Simulation summary

Formula; Symmetry; Case; Functional; Remark; E_strain [meV per atom]
Sn6STe5; No. 164; (10-10)-plane biaxial strain: -4.5%; r2SCAN meta-GGA; doubtful; 28.53